Calculated properties

r²SCAN predicts that K2Ca(CO3)2 in P-3m1, trigonal has a conventional cell volume of 162.8 Å³ and a number of formula units Z of 1.